{"formula": "Bi2NiSc4", "sg": "I4/mcm, no. 140", "xc": "r2SCAN", "wavelength of the dip in R(λ) [nm]": 480, "reflectivity at the dip wavelength [%]": 40}
{"formula": "YMg3Ag2", "sg": "P63/mmc", "xc": "r2SCAN", "wavelength of the dip in R(λ) [nm]": 530, "reflectivity at the dip wavelength [%]": 52}
{"formula": "RuLa2", "sg": "Pnma, no. 62", "xc": "r2SCAN", "wavelength of the dip in R(λ) [nm]": 650, "reflectivity at the dip wavelength [%]": 49}
{"formula": "Ni2TbB2C", "sg": "I4/mmm, no. 139", "xc": "r2SCAN", "wavelength of the dip in R(λ) [nm]": 510, "reflectivity at the dip wavelength [%]": 48}
{"formula": "NiMoHf2", "sg": "P4/mmm, no. 123", "xc": "r2SCAN", "wavelength of the dip in R(λ) [nm]": 430, "reflectivity at the dip wavelength [%]": 44}
{"formula": "NiPt2Se4", "sg": "Fd-3m", "xc": "r2SCAN", "wavelength of the dip in R(λ) [nm]": 450, "reflectivity at the dip wavelength [%]": 27}
{"formula": "Rh5Ti3", "sg": "Cmmm, no. 65", "xc": "r2SCAN", "wavelength of the dip in R(λ) [nm]": 610, "reflectivity at the dip wavelength [%]": 56}
{"formula": "InHf2N", "sg": "P63/mmc, no. 194", "xc": "r2SCAN", "wavelength of the dip in R(λ) [nm]": 610, "reflectivity at the dip wavelength [%]": 50}
{"formula": "RuCo3Hf4", "sg": "I4/mmm, no. 139", "xc": "r2SCAN", "wavelength of the dip in R(λ) [nm]": 650, "reflectivity at the dip wavelength [%]": 42}
{"formula": "Ir9NbZr2", "sg": "P4/mmm, no. 123", "xc": "r2SCAN", "wavelength of the dip in R(λ) [nm]": 700, "reflectivity at the dip wavelength [%]": 49}
{"formula": "ScLa2CaSe4", "sg": "P2/m, no. 10", "xc": "r2SCAN+rVV10", "wavelength of the dip in R(λ) [nm]": 460, "reflectivity at the dip wavelength [%]": 9}
{"formula": "PdNdSb2", "sg": "P4/nmm, no. 129", "xc": "r2SCAN", "wavelength of the dip in R(λ) [nm]": 530, "reflectivity at the dip wavelength [%]": 41}
{"formula": "Zr4ScTe8", "sg": "R-3m, no. 166", "xc": "r2SCAN+rVV10", "wavelength of the dip in R(λ) [nm]": 480, "reflectivity at the dip wavelength [%]": 24}
{"formula": "FeMn2F8", "sg": "I-42m, no. 121", "xc": "r2SCAN+U", "wavelength of the dip in R(λ) [nm]": 630, "reflectivity at the dip wavelength [%]": 3}
{"formula": "Ru2NbHf", "sg": "P4/mmm, no. 123", "xc": "r2SCAN", "wavelength of the dip in R(λ) [nm]": 700, "reflectivity at the dip wavelength [%]": 48}
{"formula": "ZnNiCoHf", "sg": "F-43m, no. 216", "xc": "r2SCAN", "wavelength of the dip in R(λ) [nm]": 390, "reflectivity at the dip wavelength [%]": 36}